Computed values

Co4Al3Si (space group P4/mmm) | MACE-MPA-0 (machine-learned potential) | conventional cell volume 90.12 Å³ | number of atoms in the cell 8 | volume per atom 11.27 Å³
Sr2MnVO6 (space group P4/mmm) | PET-OMat-S (machine-learned potential) | conventional cell volume 120.3 Å³ | number of formula units Z 1
Ga4Sb3Bi (space group P-4m2) | PET-OMAD-S (machine-learned potential) | conventional cell volume (Z = 1) 234.0 Å³
SrCa6Ge (space group P4/mmm) | DFT (LDA) | conventional cell volume 261.8 Å³ | number of atoms in the cell 8
Mg<sub>3</sub>In<sub>2</sub>O<sub>6</sub> (space group #160) | DFT (LDA) | conventional cell volume (hexagonal axes, 33 atoms) 416.9 Å³ | volume per atom 12.63 Å³
Sc<sub>2</sub>S (space group #129) | DFT-PBEsol | conventional cell volume (Z = 2) 120.1 Å³ | volume per atom 20.01 Å³
Sc<sub>2</sub>Ti<sub>2</sub>WIn (space group #123) | DFT-PBEsol | conventional cell volume 114.1 Å³ | number of atoms in the cell 6 | volume per atom 19.02 Å³
MoCoPd2 (space group P4/mmm) | DFT-PBEsol | conventional cell volume (Z = 1) 54.27 Å³ | volume per atom 13.57 Å³
BaAgHgGa<sub>3</sub> (space group #194) | DFT-PBEsol | conventional cell volume 262.8 Å³ | number of formula units Z 2 | volume per atom 21.90 Å³
KAgSe (space group #63) | r²SCAN+rVV10 | conventional cell volume (Z = 4) 338.6 Å³
Mn<sub>3</sub>Re<sub>2</sub>O<sub>12</sub> (space group #148) | DFT-r2SCAN | conventional cell volume (hexagonal axes, Z = 3) 532.4 Å³
CuAlTe2 (space group I-42d) | DFT-PBEsol | conventional cell volume (Z = 4) 429.3 Å³
beta-cristobalite SiO<sub>2</sub> (space group #122) | DFT-r2SCAN | conventional cell volume 179.6 Å³ | number of formula units Z 4
Cu<sub>2</sub>InGaO<sub>4</sub> (space group #164) | BLYP | conventional cell volume 108.2 Å³ | number of formula units Z 1 | volume per atom 13.53 Å³
Sc4Se3SCl4 (space group Fmm2) | PET-OMat-S+D3(BJ) (machine-learned potential) | conventional cell volume 1146 Å³ | number of formula units Z 4
WSi<sub>15</sub>C<sub>16</sub> (space group #217) | DFT-r2SCAN | conventional cell volume (64 atoms) 677.1 Å³
Cd<sub>2</sub>Ge<sub>2</sub>PSbAs<sub>2</sub> (space group #5) | DFT (LDA) | conventional cell volume (16 atoms) 398.7 Å³
CdAlBiTe (space group R3m) | DFT-r2SCAN | conventional cell volume (hexagonal axes, Z = 3) 402.5 Å³ | volume per atom 33.54 Å³
YCuAs (space group #187) | DFT-r2SCAN | conventional cell volume (3 atoms) 56.82 Å³ | volume per atom 18.94 Å³
In<sub>5</sub>As<sub>3</sub>Se<sub>3</sub> (space group #8) | DFT-r2SCAN | conventional cell volume (22 atoms) 649.4 Å³ | volume per atom 29.52 Å³
Y<sub>6</sub>ScIn<sub>3</sub> (space group #11) | DFT-r2SCAN | conventional cell volume 573.2 Å³ | number of atoms in the cell 20
In<sub>5</sub>PAs<sub>4</sub> (space group #139) | DFT-PBEsol | conventional cell volume 442.6 Å³ | number of formula units Z 2 | volume per atom 22.13 Å³
Sr2CaN2 (space group I4/mmm) | PET-OMAD-S (machine-learned potential) | conventional cell volume (Z = 2) 215.5 Å³
α-NdB<sub>3</sub>O<sub>6</sub> | MACE-MPA-0 (machine-learned potential) | conventional cell volume (40 atoms) 418.5 Å³
Nb2CN (space group I41/amd) | DFT-PBEsol | conventional cell volume 172.6 Å³ | number of formula units Z 4
Ca<sub>3</sub>Lu<sub>2</sub>Si<sub>3</sub>O<sub>12</sub> (space group #230) | DFT-r2SCAN | conventional cell volume 1930 Å³ | number of atoms in the cell 160
NbPd2Al (space group P4/mmm) | r²SCAN+rVV10 | conventional cell volume 59.79 Å³ | number of atoms in the cell 4 | volume per atom 14.95 Å³
CaMgAl (space group #74) | DFT-r2SCAN | conventional cell volume (12 atoms) 291.6 Å³
C₁₀H₁₂Cl₂AgN₄O₂ (space group P-1) | r²SCAN+D3(BJ) | conventional cell volume 320.2 Å³ | number of atoms in the cell 31
Hf<sub>2</sub>HgSe (space group #187) | DFT-r2SCAN | conventional cell volume 82.92 Å³ | number of atoms in the cell 4 | volume per atom 20.73 Å³
Y<sub>5</sub>Nb<sub>2</sub>O<sub>12</sub> (space group #12) | DFT-r2SCAN | conventional cell volume (38 atoms) 510.3 Å³ | volume per atom 13.43 Å³
chalcopyrite ZnGeP<sub>2</sub> (space group #122) | HSEsol | conventional cell volume 313.4 Å³ | number of atoms in the cell 16 | volume per atom 19.59 Å³